Task: estimate the r2SCAN+rVV10 result for K2S3 (Cmc21).
Answer: Bader volume averaged over K sites 21.0 Å³ and Bader volume averaged over S sites 29.9 Å³

Q: What does r2SCAN give for Ca2In3Sn4 (C2/m)?
A: The Bader volume averaged over Ca sites is 14.9 Å³, the Bader volume averaged over In sites is 28.7 Å³ and the Bader volume averaged over Sn sites is 31.8 Å³.

Task: estimate the r2SCAN+rVV10 result for monoclinic C<sub>3</sub>H<sub>6</sub>N<sub>4</sub>O (P2<sub>1</sub>/c).
Answer: Bader volume averaged over C sites 7.8 Å³, Bader volume averaged over H sites 5.3 Å³, Bader volume averaged over O sites 16.8 Å³ and Bader volume averaged over N sites 12.6 Å³

Task: estimate the r2SCAN+rVV10 result for monoclinic LiLaSnTe<sub>3</sub> (P2<sub>1</sub>/m).
Answer: Bader volume averaged over Li sites 3.9 Å³, Bader volume averaged over La sites 24.3 Å³, Bader volume averaged over Sn sites 25.5 Å³ and Bader volume averaged over Te sites 45.3 Å³

Task: estimate the r2SCAN+rVV10 result for rhombohedral KCePo<sub>2</sub> (R-3m).
Answer: Bader volume averaged over K sites 23.0 Å³, Bader volume averaged over Ce sites 24.0 Å³ and Bader volume averaged over Po sites 56.6 Å³

Q: What does r2SCAN give for monoclinic LaCeRu<sub>2</sub>Sn<sub>2</sub> (Cm)?
A: The Bader volume averaged over La sites is 22.1 Å³, the Bader volume averaged over Ce sites is 22.2 Å³, the Bader volume averaged over Ru sites is 22.1 Å³ and the Bader volume averaged over Sn sites is 26.4 Å³.

Task: estimate the r2SCAN+rVV10 result for monoclinic Cs<sub>2</sub>GeSe<sub>3</sub> (C2/m).
Answer: Bader volume averaged over Cs sites 39.9 Å³, Bader volume averaged over Ge sites 16.1 Å³ and Bader volume averaged over Se sites 41.7 Å³

Task: estimate the r2SCAN result for tetragonal Sr<sub>4</sub>HgTl<sub>3</sub> (I4/mmm).
Answer: Bader volume averaged over Sr sites 21.9 Å³, Bader volume averaged over Hg sites 41.7 Å³ and Bader volume averaged over Tl sites 45.1 Å³

Q: What does r2SCAN give for rhombohedral YCmO<sub>4</sub> (R-3m)?
A: The Bader volume averaged over Y sites is 12.1 Å³, the average QTAIM atomic volume of Cm is 14.1 Å³ and the Bader volume averaged over O sites is 12.8 Å³.

Q: What does r2SCAN give for tetragonal YFeCoP<sub>2</sub> (I-4m2)?
A: The Bader volume averaged over Y sites is 13.8 Å³, the Bader volume averaged over Fe sites is 11.1 Å³, the Bader volume averaged over Co sites is 11.5 Å³ and the Bader volume averaged over P sites is 16.6 Å³.

Task: estimate the r2SCAN result for tetragonal Sc<sub>5</sub>Ni<sub>2</sub>Si (I4/mcm).
Answer: Bader volume averaged over Sc sites 12.9 Å³, Bader volume averaged over Ni sites 24.3 Å³ and Bader volume averaged over Si sites 33.5 Å³

Task: estimate the r2SCAN result for hexagonal La<sub>6</sub>NiGa<sub>2</sub> (P-62m).
Answer: Bader volume averaged over La sites 28.3 Å³, Bader volume averaged over Ni sites 24.0 Å³ and Bader volume averaged over Ga sites 32.4 Å³

Q: What does r2SCAN give for tetragonal La<sub>2</sub>Pd<sub>4</sub>Pt<sub>2</sub>Ge (I4/mmm)?
A: The Bader volume averaged over La sites is 19.7 Å³, the Bader volume averaged over Pd sites is 19.1 Å³, the Bader volume averaged over Pt sites is 22.3 Å³ and the Bader volume averaged over Ge sites is 13.5 Å³.

Q: What does r2SCAN give for monoclinic Na<sub>4</sub>P<sub>2</sub>S<sub>6</sub> (sodium hexathiohypodiphosphate) (C2/m)?
A: The Bader volume averaged over Na sites is 9.5 Å³, the Bader volume averaged over P sites is 11.1 Å³ and the Bader volume averaged over S sites is 35.0 Å³.

Task: estimate the r2SCAN+rVV10 result for tetragonal LaBiSb<sub>2</sub> (P4/mmm).
Answer: Bader volume averaged over La sites 22.9 Å³, Bader volume averaged over Bi sites 30.2 Å³ and Bader volume averaged over Sb sites 31.6 Å³

Task: estimate the r2SCAN result for HfZr4C5 (I4/mmm).
Answer: Bader volume averaged over Hf sites 11.4 Å³, Bader volume averaged over Zr sites 11.4 Å³ and Bader volume averaged over C sites 14.5 Å³

Q: What does r2SCAN+rVV10 give for chalcopyrite Ga<sub>2</sub>SbAs?
A: The Bader volume averaged over Ga sites is 18.5 Å³, the Bader volume averaged over Sb sites is 35.1 Å³ and the Bader volume averaged over As sites is 29.2 Å³.

Q: What does r2SCAN+rVV10 give for K2PtS15 (Cc)?
A: The Bader volume averaged over K sites is 22.8 Å³, the Bader volume averaged over Pt sites is 16.2 Å³ and the Bader volume averaged over S sites is 25.4 Å³.

Q: What does r2SCAN+rVV10 give for monoclinic Rb<sub>2</sub>Pd<sub>2</sub>NpSe<sub>4</sub> (C2/m)?
A: The Bader volume averaged over Rb sites is 27.5 Å³, the Bader volume averaged over Pd sites is 19.6 Å³, the Bader volume averaged over Np sites is 20.2 Å³ and the Bader volume averaged over Se sites is 31.5 Å³.

Task: estimate the r2SCAN result for Be2AgTl3F8 (P-3m1).
Answer: Bader volume averaged over Tl sites 26.9 Å³, Bader volume averaged over Ag sites 18.2 Å³, Bader volume averaged over Be sites 1.3 Å³ and Bader volume averaged over F sites 14.4 Å³

Task: estimate the r2SCAN result for monoclinic Bi<sub>2</sub>PdZrO<sub>6</sub> (C2).
Answer: Bader volume averaged over Bi sites 18.3 Å³, Bader volume averaged over Pd sites 16.3 Å³, Bader volume averaged over Zr sites 10.2 Å³ and Bader volume averaged over O sites 13.1 Å³

Task: estimate the r2SCAN+rVV10 result for monoclinic C<sub>14</sub>H<sub>12</sub>CdN<sub>6</sub>O<sub>2</sub>S<sub>2</sub> (P2<sub>1</sub>/c).
Answer: Bader volume averaged over Cd sites 15.5 Å³, Bader volume averaged over C sites 9.7 Å³, Bader volume averaged over O sites 17.8 Å³, Bader volume averaged over N sites 16.7 Å³, Bader volume averaged over H sites 4.8 Å³ and Bader volume averaged over S sites 30.6 Å³

Q: What does r2SCAN+U give for tetragonal Li<sub>6</sub>CrO<sub>5</sub>Br (I-4m2)?
A: The Bader volume averaged over Li sites is 3.2 Å³, the Bader volume averaged over Cr sites is 7.4 Å³, the Bader volume averaged over Br sites is 36.4 Å³ and the Bader volume averaged over O sites is 17.2 Å³.

Task: estimate the r2SCAN+rVV10 result for triclinic C<sub>12</sub>H<sub>16</sub>Cl<sub>2</sub>CuN<sub>4</sub>O<sub>8</sub> (P-1).
Answer: Bader volume averaged over N sites 12.2 Å³, Bader volume averaged over H sites 5.2 Å³, Bader volume averaged over Cu sites 10.6 Å³, Bader volume averaged over C sites 9.9 Å³, Bader volume averaged over O sites 16.2 Å³ and Bader volume averaged over Cl sites 5.3 Å³

Q: What does r2SCAN give for hexagonal MgNi<sub>4</sub>B (P6/mmm)?
A: The Bader volume averaged over Mg sites is 5.9 Å³, the Bader volume averaged over Ni sites is 13.6 Å³ and the Bader volume averaged over B sites is 7.7 Å³.

Task: estimate the r2SCAN result for Sc4GePTe2 (P2/m).
Answer: Bader volume averaged over Sc sites 11.7 Å³, Bader volume averaged over Ge sites 31.4 Å³, Bader volume averaged over P sites 29.7 Å³ and Bader volume averaged over Te sites 36.6 Å³

Q: What does r2SCAN+rVV10 give for monoclinic Ba<sub>3</sub>Y<sub>4</sub>Te<sub>8</sub> (C2/m)?
A: The Bader volume averaged over Ba sites is 26.9 Å³, the Bader volume averaged over Y sites is 18.5 Å³ and the Bader volume averaged over Te sites is 49.1 Å³.

Task: estimate the r2SCAN result for monoclinic Ca<sub>2</sub>PdSi<sub>2</sub> (C2/m).
Answer: Bader volume averaged over Ca sites 14.0 Å³, Bader volume averaged over Pd sites 23.9 Å³ and Bader volume averaged over Si sites 26.1 Å³

Task: estimate the r2SCAN+rVV10 result for tetragonal Mg<sub>2</sub>HgZnSe<sub>4</sub> (I-42m).
Answer: Bader volume averaged over Mg sites 6.8 Å³, Bader volume averaged over Hg sites 26.8 Å³, Bader volume averaged over Zn sites 14.7 Å³ and Bader volume averaged over Se sites 37.7 Å³

Q: What does r2SCAN+rVV10 give for triclinic AgCN<sub>4</sub>H<sub>4</sub> (P-1)?
A: The Bader volume averaged over Ag sites is 19.5 Å³, the Bader volume averaged over C sites is 7.3 Å³, the Bader volume averaged over N sites is 12.5 Å³ and the Bader volume averaged over H sites is 4.1 Å³.

Task: estimate the r2SCAN result for orthorhombic MnAg<sub>2</sub>Au (Pmm2).
Answer: Bader volume averaged over Mn sites 12.0 Å³, Bader volume averaged over Ag sites 17.6 Å³ and Bader volume averaged over Au sites 20.9 Å³

Q: What does r2SCAN give for Ti5NbPt2 (P-4m2)?
A: The Bader volume averaged over Ti sites is 11.6 Å³, the Bader volume averaged over Nb sites is 17.3 Å³ and the Bader volume averaged over Pt sites is 26.9 Å³.